DFT results

MACE-MPA-0+D3(BJ) (machine-learned potential) predicts that Al4Se3SCl4 (P1) has a unit cell volume (Z = 1) of 313.1 Å³ and a volume per atom of 26.09 Å³.
DFT (PBEsol) predicts that La6GeTe3S2 (C2/m) has a unit cell volume of 703.5 Å³, a number of atoms in the cell of 24 and a volume per atom of 29.31 Å³.
DFT (PBE) gives Zr4AlN3 (P63/mmc) a unit cell volume of 228.8 Å³ and a number of atoms in the cell of 16.
DFT (r2SCAN) gives Sr4CaZn (P4/mmm) a unit cell volume of 266.7 Å³, a number of atoms in the cell of 6 and a volume per atom of 44.45 Å³.
MACE-MPA-0 (machine-learned potential) predicts that BaTi2HfO6 (P4/mmm) has a unit cell volume (Z = 1) of 121.9 Å³.
BEEF-vdW predicts that the Li-La-Ru-Pd compound Li3La3RuPd2 (P-62m) has a unit cell volume of 202.3 Å³ and a number of atoms in the cell of 9.
OFR2 gives magnesium aluminium oxide spinel a unit cell volume (Z = 8) of 529.7 Å³.
DFT (r2SCAN) gives Cu2Mo2O5 (P2/m) a unit cell volume of 909.4 Å³, a number of formula units Z of 8 and a volume per atom of 12.63 Å³.
hybrid DFT (HSE06) predicts that rubidium aluminum sulfide (RbAlS2) (C2/c) has a unit cell volume (Z = 4) of 467.7 Å³.
DFT (r2SCAN) gives the Pt-Au-Ga compound PtAu3Ga2 (P4/mmm) a unit cell volume (6 atoms) of 98.04 Å³.
PBE+D3(BJ) gives Bi2Sb2Se3Te3 (Cm) a unit cell volume of 606.6 Å³, a number of formula units Z of 2 and a volume per atom of 30.33 Å³.
hybrid DFT (HSE06) predicts that the Ta-Ag-Au compound Ta3AgAu (I4mm) has a unit cell volume of 175.5 Å³ and a number of formula units Z of 2.
PET-OMat-S (machine-learned potential) gives the Y-Co-In compound Y2Co2In (Immm) a unit cell volume of 200.0 Å³ and a number of atoms in the cell of 10.
DFT (PBEsol) predicts that Zn2HgAsI3 (Pm) has a unit cell volume (7 atoms) of 234.1 Å³.
r2SCAN+D4 gives Bi2Ge2S5 (P-3m1) a unit cell volume (Z = 1) of 212.8 Å³.
hybrid DFT (HSE06) predicts that the Sc-Cu-Zn-Al compound ScCuZnAl (F-43m) has a unit cell volume of 249.8 Å³ and a number of atoms in the cell of 16.